DFT results

HfH2P2O6 (space group P-3, No. 147) | r2SCAN+rVV10 | volume of the unit cell (11 atoms): 134.2 Å³ | volume per atom: 12.20 Å³
Pt2Ta3ZrGe4 (space group Cm, No. 8) | DFT-r2SCAN | volume of the unit cell: 336.9 Å³ | number of atoms in the cell: 20 | volume per atom: 16.84 Å³
Ti3Pt4 (space group I4/mmm) | DFT-HSE06 | volume of the unit cell (Z = 2): 221.3 Å³
CrTe2 (space group Cmce, No. 64) | r2SCAN+rVV10 | volume of the unit cell: 319.1 Å³ | number of formula units Z: 4
VNbEuB6 (space group P6mm, No. 183) | DFT-r2SCAN | volume of the unit cell (9 atoms): 87.39 Å³
CaAt2 (space group P-3m1, No. 164) | DFT (LDA) | volume of the unit cell (3 atoms): 121.7 Å³
CuSO4 (space group Pmn2_1, No. 31) | DFT-PBE | volume of the unit cell: 158.0 Å³ | number of formula units Z: 2
half-Heusler LiMgSb (space group F-43m) | DFT-r2SCAN | volume of the unit cell (12 atoms): 289.2 Å³